Calculated properties

compound, symmetry, functional, remark, result
Ti2Co3Cu2, R3m, N12, another spin order may be lower, total magnetic moment per formula unit 2.58 μB
SrEu2Cl6, I4/mmm, r2SCAN meta-GGA, the magnetic order is undecided, total magnetic moment 14.00 μB per formula unit
Ir3Co4, P-1, HSE06 hybrid DFT, "doubtful: the cells may be in different spin or electronic states, so their differences needn't come from the stated change", magnetic moment per formula unit 8.81 μB
B2Ca2MgO6, C2/m, HSE06 hybrid DFT, -, net magnetisation 0.00 μB per formula unit
Ba3Fe2O9Ru, P-3m1, DFT (PBEsol), -, magnetic moment 9.80 μB per formula unit
Mn2FeCo, P4mm, r2SCAN meta-GGA, -, net magnetisation 2.74 μB per formula unit
Cu3Nb2S8Tl3, C2, r2SCAN+rVV10, -, magnetic moment 0.00 μB/formula unit
SbF3, R3m, r2SCAN+D3, -, magnetic moment per formula unit 0.00 μB
CoRh2Zn, P4/mmm, r2SCAN meta-GGA, -, net moment per formula unit 3.90 μB
β-MnNi, -, DFT (PBEsol), -, total magnetic moment per formula unit 4.31 Bohr magnetons
HgO6Po2Zn, R3, r2SCAN+D4, -, total spin moment 0.00 μB/formula unit
AgGa2NaO4, P21, HSE06 hybrid DFT, -, magnetic moment 0.00 μB per formula unit
CdNY3, Pm-3m, r2SCAN+rVV10, -, net magnetic moment 0.00 μB/formula unit
CuF4Na2, P21/c, DFT (PBEsol), -, magnetic moment 1.00 μB/formula unit
HfZrVSe6, P312, OFR2, another spin order may be lower, total spin moment 1.17 μB per formula unit
AgFePdPt, P4mm, r2SCAN meta-GGA, -, total spin moment 3.97 μB per formula unit
Co3GdNi2, P6/mmm, r2SCAN meta-GGA, -, total magnetic moment per formula unit 1.42 μB
Co4IrRu2, R3m, optPBE-vdW, another spin order may be lower, total spin moment 5.61 μB per formula unit
F5Na2Ti, P21/c, r2SCAN+U, -, net magnetic moment 1.00 μB per formula unit
Al3Zr5, I4/mcm, r2SCAN meta-GGA, -, magnetic moment 2.53 μB/formula unit
Cu3Au-type NiPt3, -, SCAN, -, total magnetic moment 0.00 μB/formula unit
Ag6SnZn, Amm2, r2SCAN meta-GGA, -, magnetic moment 0.00 μB per formula unit
O8Ti3V, Immm, DFT (PBE), another spin order may be lower, total magnetic moment 1.00 μB per formula unit
LiTlMoO4, R3, r2SCAN meta-GGA, -, total spin moment per formula unit 0.00 μB
Na4NH2(NH2), P1, r2SCAN meta-GGA, -, magnetic moment 0.00 μB per formula unit
Fe2MnO4, F-43m, DFT (PBEsol), another spin order may be lower, magnetic moment 7.80 μB/formula unit
FePS3, C2/m, HSE06 hybrid DFT, not the ground state, net moment 0.00 μB/formula unit
Al2IrO6, P42/mnm, r2SCAN meta-GGA, -, net magnetic moment 0.00 μB/formula unit
Cd2MnI5Cl, Cm, DSH, another spin order may be lower, total magnetic moment per formula unit 5.00 μB
LiSb2Sn2Te, R-3m, r2SCAN meta-GGA, -, net magnetic moment 0.00 μB/formula unit
NbMo7AsSe, P4mm, r2SCAN+D4, -, total magnetic moment per formula unit 0.00 Bohr magnetons
InMn, Pm-3m, DFT-LDA, not the ground state, net moment 2.77 μB/formula unit